Calculated properties

Q: What does r²SCAN+rVV10 give for the (110) facet of Tl4Nb2S11 (P-1) (terminated by TlS3 over Tl, from the bulk band edges)?
A: The E_vac − E_VBM is 5.05 eV.

Q: What does DFT-r2SCAN give for Cs3KAg2As2 (Pm)?
A: The enthalpy of formation is -0.48 eV/atom.

Q: What does DFT-r2SCAN give for BaPdP (P2_13)?
A: The plasma frequency ω_p is 1.53 eV, the Fermi velocity v_F (rms) is 2.73 ×10⁵ m/s and the ρλ is 62.6 ×10⁻¹⁶ Ω m².

Task: estimate the DFT-r2SCAN result for Pt5Cu3 (Cmmm).
Answer: Pt 5d PDOS per atom integrated over occupied states 9.0, occupied Pt 5d band centre relative to E_F -3.28 eV, Cu 3d PDOS per atom integrated over occupied states 9.7 and occupied Cu 3d band centre relative to E_F -2.40 eV

Task: estimate the DFT-r2SCAN result for LaMgAl11O19 (lanthanum magnesium hexaaluminate) (P6_3mc).
Answer: highest electromechanical coupling k² in the thickness-shear mode 0.8 %, highest e_31,f under substrate clamping 0.33 C/m² and largest energy harvesting figure of merit e_31,f²/ε 0.96 GPa

Task: estimate the DFT-r2SCAN result for MgCrO4 (magnesium chromate) (C2/m).
Answer: Cr 3d PDOS per atom integrated over occupied states 3.9, mean energy of the filled chromium 3d states measured from the valence band edge -3.87 eV, O 2p PDOS per atom integrated over occupied states 4.8 and mean energy of the filled oxygen 2p states measured from the valence band edge -2.34 eV

Task: estimate the DFT-r2SCAN result for the (131) facet of TiGeSi (Cmcm).
Answer: γ_surf 1.42 J m⁻²

Q: What does DFT-r2SCAN give for TiNi12Zn3 (P4/mmm)?
A: The calculated band gap is 0.00 eV.

Task: estimate the DFT-HSE06 result for the (100) surface of Pt8Ni (I4/mmm) (8.2 Å film).
Answer: electronic density of states near the Fermi level (within about 0.2 eV) 0.558 states/eV per atom, spin polarization near the Fermi level -32.68 % and largest local magnetic moment (spin contribution) 1.482 μ_B

Task: estimate the DFT-r2SCAN result for ordered Hf0.5Ti0.5Nb (F-43m).
Answer: plasma frequency ω_p 5.79 eV, Fermi velocity v_F (rms) 4.53 ×10⁵ m/s, ρλ 7.06 ×10⁻¹⁶ Ω m² and current spin polarization 23 %

Q: What does r²SCAN+SOC give for Ag2TcFCl5 (I4mm)?
A: The enthalpy of formation is -0.83 eV/atom.

Q: What does DFT-r2SCAN give for MgHf2S4 (C2/m) (remark: metallic, and in good metals electrons carry most of the heat)?
A: The K/μ is 1.72, the longitudinal sound velocity is 4.71 km s⁻¹, the shear sound velocity is 2.69 km s⁻¹, the Debye velocity is 2.99 km s⁻¹, the characteristic Debye temperature Θ is 330 K and the κ_L,min is 0.77 W/mK.

Q: What does DFT-r2SCAN give for RuSbO4 (I4_1md)?
A: The antiferromagnetic-to-paramagnetic transition temperature is 20 K, the magnetic transition temperature from mean-field theory (MFT) is 41 K, the θ_CW is -58 K, the energy width of the spin-wave spectrum is 23 meV and the maximum magnon velocity is 7.3 km s⁻¹.

Q: What does r²SCAN+rVV10 give for amorphous tantalum hafnium yttrium oxide (Ta0.61Hf0.26Y0.13O2.24) (remark: a learned potential made the glass)?
A: The density (d) is 7.961 g/cm^3, the Young's modulus of elasticity is 115.862 GPa, the mean number of nearest neighbours around a cation is 6.190, the mean bond length ⟨d⟩ is 2.069 angstrom and the formation energy is -3.303 eV/atom.

Task: estimate the DFT-r2SCAN result for Cd3(BO3)2 (Pnnm).
Answer: average Cd vibrational frequency ω_av 127 cm^-1, average B vibrational frequency ω_av 867 cm^-1 and average O vibrational frequency ω_av 473 cm^-1

Task: estimate the DFT-r2SCAN result for orthorhombic Y2TiO5 (Pnma).
Answer: self-trapped hole level depth 1.84 eV and self-trapping energy E_ST of a hole 0.65 eV

Q: What does r²SCAN shifted to the HSE06 gap give for Re4Ge7 (P-4c2)?
A: The RI at 589 nm (polarization ⊥ c) is 5.41 and the n (E ∥ c, λ = 589 nm) is 6.36.

Q: What does r²SCAN+rVV10 give for a R-3c Ni3C(01-12)/I4/mcm Hf2Ge(211) junction?
A: The work of separation is 4.19 J m⁻², the minimum distance across the interface d_min is 2.29 angstrom and the work function of Ni3C minus that of Hf2Ge is 0.35 eV.

Q: What does r²SCAN+U give for Sr2TiTaO6 (P-1)?
A: The size of the spin moment per titanium atom with spin-orbit interaction included is 0.64 μ_B.

Q: What does vdW-DF2 give for AlGa3O4F4 (P-6m2)?
A: The conduction-band effective mass is 0.31 m0.

Task: estimate the DFT-HSE06 result for Al2SeSTe (Cc) (constrained to the Ga2SeSTe lattice).
Answer: lowest optical phonon frequency at Γ (imaginary shown as negative) 50.15 cm^-1

Task: estimate the r²SCAN+rVV10 result for TlF (thallium fluoride) (Pbcm).
Answer: minimum thallium–fluorine bond distance d_min 2.43 angstrom

Task: estimate the DFT-r2SCAN result for a Sn atom occupying a Ge lattice site neighboring a P atom occupying a Si lattice site in zinc-blende Si0.5Ge0.5 (F-43m) (ordered alloy structure) (remark: P_Si–Sn_Ge(+1) can rearrange into a lower defect; P_Si(+1) can rearrange into a lower defect; Sn_Ge(0) can rearrange into a lower defect).
Answer: binding energy E_b (P_Si• + Sn_Ge× → (P_Si–Sn_Ge)•, energy released on pairing) 0.19 eV

Task: estimate the DFT-r2SCAN result for TbNbO4 (terbium niobate) (C2/c).
Answer: square root of the a-axis mean-square displacement of O at 298 K 0.084 angstrom, u_rms(O) along b at 298 K 0.081 angstrom and O c-axis RMS displacement at 298 K 0.084 angstrom